Mn2InGe in P4/mmm by PBEsol+SOC (remark: another spin order may be lower) => total magnetic moment per formula unit 3.76 μB
YCoC in P4/mmm by r²SCAN => total magnetic moment per formula unit 0.00 μB
La3Ge4Si2N11 in P4bm, #100 by r²SCAN => total magnetic moment per formula unit 0.00 μB
SrIr3Cu2 in P6/mmm by r²SCAN => total magnetic moment per formula unit 0.00 μB
NaAuC2 in P4/mmm, #123 by r²SCAN => total magnetic moment per formula unit 0.00 μB
Hf2ZrMoO8 in P-42m by LAK (remark: another spin order may be lower) => total magnetic moment per formula unit 2.00 μB
Lu16O16TeSe7 in C2/m, #12 by r2SCANh => total magnetic moment per formula unit 0.00 μB
Zr9Sn2C6Sb2 in P2/m by r²SCAN => total magnetic moment per formula unit 0.00 μB
NaFe3O5 in C2/m, #12 by r²SCAN => total magnetic moment per formula unit 0.00 μB
MnCo7 in Cmm2, #35 by GGA-PBE (remark: another spin order may be lower) => total magnetic moment per formula unit 13.70 μB
PaHSe in P-6m2, #187 by r²SCAN => total magnetic moment per formula unit 0.00 μB
YZr2Co2NiSb3 in P3m1, #156 by r²SCAN => total magnetic moment per formula unit 0.00 μB
InWO4 in P21/c, #14 by r2SCAN+U => total magnetic moment per formula unit 0.00 μB
Sr3CaSn16 in Imm2, #44 by r²SCAN => total magnetic moment per formula unit 0.00 μB
AgHg2InTe4 in I-42m, #121 by HSE06+D3 => total magnetic moment per formula unit 0.00 μB
Hf2Nb3Cu2 in P4/nmm, #129 by r²SCAN => total magnetic moment per formula unit 0.00 μB
Sr2CdBr6 in R-3m by r²SCAN => total magnetic moment per formula unit 0.00 μB
Rb2Se in P42/mnm, #136 by GGA-PBE => total magnetic moment per formula unit 0.00 μB
MgZnV2F10 in C2, #5 by WC (remark: another spin order may be lower) => total magnetic moment per formula unit 4.00 μB
TaNbN2 in P-6m2 by r²SCAN => total magnetic moment per formula unit 0.00 μB
Ba3Sr3Mn4Cr2O18 in P321, #150 by r²SCAN (remark: the magnetic order is undecided) => total magnetic moment per formula unit 4.00 μB
VFe2Pt3 in P4/mmm, #123 by optPBE-vdW (remark: other calculations of this phase find no net moment) => total magnetic moment per formula unit 6.00 μB
ScBe2CN in P3m1, #156 by r²SCAN => total magnetic moment per formula unit 0.00 μB
Sc2GaAs in Cmcm, #63 by r²SCAN => total magnetic moment per formula unit 0.00 μB
Ni20As17Te8 in P-3m1, #164 by r²SCAN => total magnetic moment per formula unit 0.00 μB
Cr2SbBr2I in Pmm2, #25 by r2SCAN+rVV10 (remark: doubtful: the k-mesh, or the interpolation on it, may be too coarse; another spin order may be lower) => total magnetic moment per formula unit 6.60 μB
Cs2KOsO6 in Fmm2, #42 by r²SCAN (remark: the magnetic order is undecided) => total magnetic moment per formula unit 1.0 μB
KInSn in Pnma by r²SCAN => total magnetic moment per formula unit 0.00 μB
tetrataenite (NiFe) by LDA => total magnetic moment per formula unit 3.16 μB
NaSmSe2 in R-3m, #166 by HSE06 (remark: other calculations of this phase find no net moment) => total magnetic moment per formula unit 5.0 μB
ScAg2 in I4/mmm, #139 by r²SCAN => total magnetic moment per formula unit 0.00 μB
Mg2Pt3ZnSn3 in I-4m2, #119 by r2SCAN+rVV10 => total magnetic moment per formula unit 0.00 μB